r2SCAN+rVV10 gives Rb2TaNiS4 (Fddd) an electric field gradient Vzz at S of 4.49 ×10²¹ V/m², an EFG asymmetry parameter η at the S site of 0.12, a magnitude of CQ(S) of 7.54 MHz and a S NQR frequency ν_NQR (highest line) of 3.78 MHz.

r2SCAN predicts that C₂K₂O₆Tl (C2/m, #12) has an electric field gradient Vzz at C of 2.72 ×10²¹ V/m² and an EFG asymmetry parameter η at the C site of 0.36.

HSE12s+SOC gives Al₂CuNi (R3m, #160) a computed band gap of 0.00 eV.

r2SCAN predicts that Ca8N4Se (F-43m) has an E_f of -1.07 eV/atom.

MACE-MPA-0 (machine-learned potential) predicts that C₄NbSi₃ (Cm, #8) has a lowest zone-center optical phonon frequency (negative if imaginary) of 140.5 1/cm.

PBEsol gives Cu₂MgOSe₃Sn (Cm, #8) a bulk modulus K of 69 GPa.

r2SCAN gives NiSe₄V₂ (C2/m, #12) a magnitude of CQ(V) of 2.68 MHz and a V NQR frequency ν_NQR (highest line) of 0.573 MHz.

r2SCAN predicts that the (001) facet of B₃CoTi (Cmcm, #63) (outermost layer B3CoTi, subsurface B3CoTi) has an E_surf of 3.63 J m-2.

r2SCAN with HSE06 band edges predicts that the NiB/Ga₂AsP (001) interface (remark: this method failed its lab check) has an n-SBH of 0.86 eV and a p-SBH of 0.94 eV.

r2SCAN+rVV10 predicts that Se₄SnSrZn (Ama2, #40) has a bulk modulus K of 37 GPa.

r2SCAN with HSE06 band edges gives Ir vacancy in Ir3Si5 (P21/c) (site 4e at 0.05 0.25 0.26) (remark: further charges may be stable) a ZPL for capture of a valence-band hole (initial charge state -3) of 1.00 eV, a reorganization energy for hole capture by the q = -3 defect of 0.14 eV, an average phonon energy ⟨ħω⟩ for hole trapping at a defect of charge -3 of 31 meV, a HR factor S, lower limit (h⁺ capture, charge state -3) of 4.6, a classical activation barrier to radiationless hole capture at a centre of charge -3 of 1.29 eV and a PL band maximum ħω_max for radiative capture of a VBM hole in charge state -3 of 0.86 eV.

r2SCAN predicts that BaIrO₆Ti (P312, #149) (at T = 600 K) has an ω at 50% κph accumulation of 46 1/cm and an ω at 90% κph accumulation of 143 1/cm.

r2SCAN+U gives CaCoNi₃O₈ (R3̄m, #166) a mass per unit volume of 4.49 g/cm^3.

r2SCAN+rVV10 with HSE06 band edges predicts that a Mg vacancy (V_Mg) in ordered Mg₀.₄Cd₀.₆Se (I4̄m2, #119) has an ε(−/2−) − Ev of 1.24 eV and an Ec − ε(−/2−) of 1.01 eV.

TPSS gives Li2HgSiSSe3 (Cm) a computed band gap of 1.46 eV.

r2SCAN predicts that La₂O₆RhY (P2₁/c, #14) has an ion-clamped dielectric constant of 5.26, an ε_ion of 16.6, a refractive index (RI) of 2.29, an optical birefringence of 0.041, a normal-incidence reflectivity from ε∞ of 0.154 and an electronic polarisability of 19.3 Å³ per formula unit.

SCAN gives Fe₂PtV₃ (P3m1, #156) (remark: doubtful) a magnetic moment of 0.38 μB per atom.

r2SCAN shifted to the HSE06 gap gives AlGeO₅Y (C2/c, #15) a direct absorption onset at α = 1 μm⁻¹ of 5.55 eV, a computed absorption threshold measured from the band-gap energy of 0.26 eV, a direct absorption onset at α = 10 μm⁻¹ of 6.52 eV, a linear absorption coefficient (direct transitions, 589 nm) of 0.00 per μm and an ideal solar cell efficiency for a 0.5 μm thick absorber with direct absorption only of 0.0 %.

r2SCAN+rVV10 predicts that GeKSSe₂Tl (C2/m, #12) has a C46 of -0.6 GPa.

r2SCAN gives FePd4CuGa2 (P4/mmm) a d ln M/d ln V of 0.39 and a bulk modulus of elasticity of 172 GPa.

HSE06 predicts that C12H16N6NiO2S2 (P-1) has a computed band gap of 3.22 eV.

r2SCAN predicts that the (100) facet of η-Fe₃NW₃ (outermost layer N (out of Fe₂N₂), subsurface 2 Fe) has an electron work function of 4.52 eV.

r2SCAN+rVV10 gives PS₄Sb (P2₁/m, #11) an average QTAIM charge of Sb of 1.32 e, an average QTAIM charge of P of 1.61 e and an average QTAIM charge of S of -0.73 e.

PBEsol gives Ni₃Ti₂V (R3̄m, #166) a D(E) averaged from about 0.2 eV below to about 0.2 eV above EF of 1.338 states/eV per atom.